compound	symmetry	functional	result
monoclinic Ca2NbMoO6	P21/c, monoclinic	r2SCAN+U	conventional cell volume 244.6 Å³; number of atoms in the cell 20
tetragonal Ge2ZrTiO6	P4mm, tetragonal	LDA	volume of the conventional unit cell (10 atoms) 124.7 Å³
hexagonal palladium monosilicide	P63/mmc, hexagonal	PET-OMAD-S (machine-learned potential)	cell volume (4 atoms) 61.53 Å³
monoclinic Hg2Cd2Se3Te	Pm, monoclinic	AM05	unit cell volume (8 atoms) 244.5 Å³
Fe2NiPt	I-4m2	PBE	unit cell volume (8 atoms) 102.2 Å³
trigonal CsTl2Cl3	P-3m1, trigonal	r2SCAN	unit cell volume (Z = 1) 188.1 Å³
monoclinic Ac2NiVO6	C2/m, monoclinic	r2SCAN+U	unit-cell volume (20 atoms) 248.4 Å³
trigonal W3MoS2Se6	P3m1, trigonal	PBE+D3(BJ)	cell volume V 229.6 Å³; number of formula units Z 1; volume per atom 19.13 Å³
monoclinic Ga4Al3N5As2	Cm, monoclinic	PBEsol	volume of the unit cell (28 atoms) 374.6 Å³
B19 WIr	-	r2SCAN	unit-cell volume (4 atoms) 59.48 Å³; volume per atom 14.87 Å³
monoclinic CsSr(N3)3	C2/c, monoclinic	r2SCAN	cell volume 730.8 Å³; number of formula units Z 4
cubic TiMo2Ir	F-43m, cubic	MS1	conventional cell volume (16 atoms) 241.3 Å³